Calculated properties

Ta13W3 [Amm2] by DFT (r2SCAN) -> E_form 0.0 eV atom⁻¹
MgZn3Se4 (magnesium zinc selenide) [P-43m, No. 215] by WC -> E_form -0.8 eV atom⁻¹
intermetallic Cu2IrZn [P4/mmm, No. 123] by DFT (r2SCAN) -> E_form -0.1 eV atom⁻¹
intermetallic RhCu5 [R32, No. 155] by DFT (r2SCAN) -> E_form 0.0 eV atom⁻¹
LaCu [R-3m] by vdW-DF2 -> E_form -0.2 eV atom⁻¹
sillenite Bi12TiO20 by r²SCAN, corrected for spin-orbit coupling -> E_form -1.3 eV atom⁻¹
Rh2VGa [I4/mmm] by DFT (r2SCAN) -> E_form -0.6 eV atom⁻¹
La3Rh2Ga2 [Pbcm] by DFT (r2SCAN) -> E_form -0.8 eV atom⁻¹
AgGe13Si17P [Pm, No. 6] by DFT (r2SCAN) -> E_form 0.1 eV atom⁻¹
intermetallic Hf5Cr [P4/mmm, No. 123] by PET-OMat-S (machine-learned potential) -> E_form 0.1 eV atom⁻¹
YInSe2 (yttrium indium selenide) [R3m, No. 160] by AM05 (remark: doubtful: it includes the strain energy of another functional's geometry) -> E_form -1.2 eV atom⁻¹
Pb2Ge2SeSTe2 [Pm, No. 6] by N12 -> E_form -0.2 eV atom⁻¹
LiInGaI3 (lithium indium gallium iodide) [P21/m, No. 11] by r²SCAN+rVV10 -> E_form -0.7 eV atom⁻¹
NaLiTlCl3 (sodium lithium thallium chloride) [P21/m, No. 11] by r²SCAN+rVV10 -> E_form -1.8 eV atom⁻¹
Au2RuF8 (gold ruthenium fluoride) [P-1, No. 2] by r²SCAN+rVV10 -> E_form -1.4 eV atom⁻¹
Fe2Co [P-3m1] by DFT (r2SCAN) -> E_form -0.2 eV atom⁻¹